First-principles data

Al5RhCo4 (space group P4/mmm)
functional: DFT (r2SCAN)
total magnetic moment per atom: 0.0 μ_B/atom

Zr36IrAl17C18 (space group Amm2)
functional: DFT (r2SCAN)
total magnetic moment per atom: 0.0 μ_B/atom

Ga2PtPdTi2 (space group P-6m2)
functional: DFT (r2SCAN)
total magnetic moment per atom: 0.0 μ_B/atom

GaCaLiAsS (space group R-3m)
functional: DFT (r2SCAN)
total magnetic moment per atom: 0.0 μ_B/atom

HgGeSe (space group P21/m)
functional: r2SCAN+rVV10
total magnetic moment per atom: 0.0 μ_B/atom

V4MnS8 (space group F-43m)
functional: DFT (r2SCAN)
total magnetic moment per atom: 0.8 μ_B/atom

Al2TbSi2 (space group P-3m1)
functional: DFT (r2SCAN)
remark: 4f moments left out
total magnetic moment per atom: 0.0 μ_B/atom

Cu3TeO3F3 (space group R3)
functional: DFT-PBEsol
total magnetic moment per atom: 0.2 μ_B/atom

Pd4CoFe5 (space group Cmmm)
functional: SCAN+rVV10
total magnetic moment per atom: 1.8 μ_B/atom

NpY3Tl4S8 (space group R-3m)
functional: r2SCAN+rVV10
total magnetic moment per atom: 0.0 μ_B/atom

BaTiO3 (space group Amm2)
functional: DFT (r2SCAN)
total magnetic moment per atom: 0.0 μ_B/atom

MoCa2NaF8 (space group Cmmm)
functional: r2SCAN+U
total magnetic moment per atom: 0.2 μ_B/atom

weberite-type CrNiAg2F7 (space group Imma)
functional: r2SCAN+U
remark: the magnetic order is undecided
total magnetic moment per atom: 0.1 μ_B/atom

RbPrO2 (space group R-3m)
functional: DFT (r2SCAN)
remark: 4f moments left out
total magnetic moment per atom: 0.0 μ_B/atom

ordered Ti0.2Hf0.8 (space group R-3m)
functional: DFT (LDA)
total magnetic moment per atom: 0.0 μ_B/atom

MgNiO2 (space group Pmmm)
functional: HLE16
total magnetic moment per atom: 0.0 μ_B/atom